We ran PBEsol+DMFT on NiTaP (Pnma, No. 62) and found that its calculated energy band gap is 0.00 eV.
When GeTe (Cmc21, No. 36) is calculated with rev-vdW-DF2, the calculated energy band gap is 0.00 eV. In the lab, GeTe (R3m) shows an optical gap of 0.8 eV (crystalline, approximate absorption edge, probably Burstein-shifted above the true gap).
We ran DFT-PBEsol on ordered RbTa0.75Nb0.25O3 (Im-3m, No. 229) (constrained to the K4Ta3NbO12 lattice) and found that its calculated energy band gap is 1.95 eV.
We ran B3LYP+SOC on CdO (R3m, No. 160) (ε_[0001] = -2%, uniaxial) and found that its calculated energy band gap is 1.36 eV. In experiments on CdO (Fm-3m), the optical gap is 2.3 eV (undoped).
When GaNb (Cmcm, No. 63) (biaxially strained by -1.5% in the (010) plane, cell otherwise fixed) is calculated with DFT (LDA), the calculated energy band gap is 0.00 eV.
When Co2MoTa3 (Fmm2, No. 42) is calculated with DFT-HSE06, the calculated energy band gap is 0.00 eV.
When PdPtS2 (Pmmm) is calculated with DFT-HSE06, the calculated energy band gap is 0.99 eV.
When CrLiKSe3 (P21/m, No. 11) is calculated with DFT-r2SCAN, the calculated energy band gap is 0.00 eV.